First-principles data

Task: estimate the PBE+D3(BJ) result for Mo1 Nb1 S2 Se2 in P3m1.
Answer: conventional cell volume (Z = 1) 115.0 Å³

Q: What does LDA give for NaLiZrF6 in P312?
A: The conventional cell volume (9 atoms) is 104.6 Å³.

Q: What does MACE-MPA-0+D3(BJ) (machine-learned potential) give for Hf2PtS3Se3 in Cm?
A: The conventional cell volume (18 atoms) is 390.5 Å³.

Task: estimate the r²SCAN+D4 result for rhombohedral germanium telluride.
Answer: conventional cell volume (hexagonal axes) 167.9 Å³ and number of formula units Z 3

Task: estimate the PET-OMat-S (machine-learned potential) result for Fe1 Ir1 Ta3 V3 in R3.
Answer: conventional cell volume (hexagonal axes, 24 atoms) 361.1 Å³

Q: What does r²SCAN give for Cr1 Fe1 P2 in P6_3/mmc?
A: The conventional cell volume is 98.08 Å³ and the number of formula units Z is 2.

Q: What does r²SCAN give for Fe3 In1 Pb2 in Cmmm?
A: The conventional cell volume is 239.5 Å³ and the number of formula units Z is 2.

Task: estimate the GGA-PBEsol result for ordered RuGe0.25Si0.75 in P4/mmm.
Answer: conventional cell volume 101.0 Å³, number of atoms in the cell 8 and volume per atom 12.63 Å³